Computed values

When PtV [P4/nmm, no. 129] is calculated with PBEsol+DMFT, the linear specific heat coefficient γ is 4.708 mJ/(mol K²).
We ran PBEsol+DMFT on Co2Ta [Fd-3m, no. 227] (ε_biax = +1.5% in the (001) plane) and found that its linear specific heat coefficient γ is 18.225 mJ/(mol K²).
We ran PBEsol+DMFT on CrB3 [R-3m, no. 166] and found that its linear specific heat coefficient γ is 0.356 mJ/(mol K²).
When TaNbPt2S6Se2 [Cm] is calculated with PBEsol+DMFT, the linear specific heat coefficient γ is 14.71 mJ/(mol K²).
We ran PBEsol+DMFT on Fe2NiSe4 [C2/m, no. 12] and found that its linear specific heat coefficient γ is 34.398 mJ/(mol K²).
We ran PBEsol+DMFT on TiTbSi [P4/nmm, no. 129] and found that its linear specific heat coefficient γ is 10.182 mJ/(mol K²).
When ZrTiGe [Ima2] is calculated with PBEsol+DMFT, the linear specific heat coefficient γ is 4.845 mJ/(mol K²).
We ran PBEsol+DMFT on Re2CoAl3 [P4/mmm] and found that its linear specific heat coefficient γ is 12.198 mJ/(mol K²).
When the (010) surface of PtNi2Cu3 [Cm] (3.9 Å film) is calculated with PBEsol+DMFT, the linear specific heat coefficient γ is 60.12 mJ/(mol K²).
When zinc blende MoN is calculated with PBEsol+DMFT, the linear specific heat coefficient γ is 7.762 mJ/(mol K²).
When ZnNi2Ca2 [Immm, no. 71] is calculated with PBEsol+DMFT, the linear specific heat coefficient γ is 7.430 mJ/(mol K²).
We ran PBEsol+DMFT on Al5Co4Ta [P4/mmm, no. 123] (ε_biax = +0.5% in the (001) plane) and found that its linear specific heat coefficient γ is 13.30 mJ/(mol K²).
When Ag2Zn2FeHf [P-4m2, no. 115] (2/2 superlattice) is calculated with PBEsol+DMFT, the linear specific heat coefficient γ is 29.124 mJ/(mol K²).
When ZnIrFeHf [F-43m, no. 216] is calculated with PBEsol+DMFT, the linear specific heat coefficient γ is 31.516 mJ/(mol K²).
When Cr5V [Cmmm, no. 65] is calculated with PBEsol+DMFT, the linear specific heat coefficient γ is 10.236 mJ/(mol K²).
When MnSi2 [P6422, no. 181] is calculated with PBEsol+DMFT, the linear specific heat coefficient γ is 12.915 mJ/(mol K²).
When L12 Ni3Ge is calculated with PBEsol+DMFT, the linear specific heat coefficient γ is 7.784 mJ/(mol K²).
When fluorite-type CoSi2 [Fm-3m] is calculated with PBEsol+DMFT, the linear specific heat coefficient γ is 2.556 mJ/(mol K²). In the lab, CoSi2 (Fm-3m) shows a Sommerfeld coefficient of 3.69 mJ/(mol K²) (low-temperature specific heat).
When Pd2SmLiP2 [P-3m1, no. 164] is calculated with PBEsol+DMFT, the linear specific heat coefficient γ is 6.780 mJ/(mol K²).
We ran PBEsol+DMFT on a (110) film of Co4Cu (about 12 Å thick ({210} on the underlying cubic axes), with Pt for the outermost Co) and found that its linear specific heat coefficient γ is 86.05 mJ/(mol K²).
When NbBa3O5 [Immm, no. 71] is calculated with PBEsol+DMFT, the linear specific heat coefficient γ is 17.793 mJ/(mol K²).
We ran PBEsol+DMFT on Os4FeGa5 [P4/mmm] (+1.6% biaxial strain in the (110) plane) and found that its linear specific heat coefficient γ is 31.55 mJ/(mol K²).
When AgNiIr10 [I4/mmm, no. 139] is calculated with PBEsol+DMFT, the linear specific heat coefficient γ is 30.23 mJ/(mol K²).
We ran PBEsol+DMFT on IrCrTe [Cmcm, no. 63] and found that its linear specific heat coefficient γ is 3.426 mJ/(mol K²).